First-principles data

When K3Na3As2 in Pn-3m is calculated with r²SCAN, the volume of the conventional unit cell is 429.4 Å³, the number of formula units Z is 2 and the volume per atom is 26.84 Å³. We ran PET-MAD-S 1.6 (machine-learned potential) on Sr2Pb2Mg2P2BiSb in Cm and found that its cell volume is 583.3 Å³ and its number of formula units Z is 2. We ran r2SCAN+rVV10 on Ba3ErSb3 in #15 and found that its cell volume (Z = 4) is 1069 Å³. We ran rVV10 on C13H6F4O4Se in P212121 and found that its unit-cell volume (112 atoms) is 1210 Å³. When bcc Cs is calculated with r²SCAN, the unit cell volume is 244.9 Å³ and the number of atoms in the cell is 2. When Y8O3N in C222 is calculated with GGA-PBEsol, the cell volume V is 469.4 Å³ and the number of atoms in the cell is 24. We ran revPBE on wurtzite MgTe in #186 and found that its unit-cell volume (4 atoms) is 142.5 Å³. When SrAl4Te7 in #31 is calculated with r2SCAN+rVV10, the volume of the unit cell (24 atoms) is 816.2 Å³. We ran r²SCAN on RuRhCo in #25 and found that its conventional cell volume (Z = 2) is 78.10 Å³ and its volume per atom is 13.02 Å³. When CsCl-type NiAl is calculated with revPBE+D3, the unit cell volume (2 atoms) is 22.92 Å³ and the volume per atom is 11.46 Å³. When NiPdAu5CdIn in P1 is calculated with r²SCAN, the volume of the unit cell (Z = 1) is 153.0 Å³. When InGaAsSb in #156 is calculated with PET-OMat-S (machine-learned potential), the unit cell volume is 120.8 Å³ and the number of formula units Z is 1. When NaBa7MnMo7O32 in #81 is calculated with r2SCAN+rVV10, the volume of the conventional unit cell is 770.4 Å³, the number of formula units Z is 1 and the volume per atom is 16.05 Å³. We ran PET-OMat-S (machine-learned potential) on NaFeO2 in #12 (remark: doubtful) and found that its unit cell volume (8 atoms) is 87.81 Å³. We ran MS-PBEl on PdCoIn4 in P4/mmm and found that its unit cell volume is 123.4 Å³, its number of atoms in the cell is 6 and its volume per atom is 20.57 Å³. When Ta3In in Pm-3n is calculated with GGA-PBEsol, the unit cell volume is 145.9 Å³ and the number of formula units Z is 2.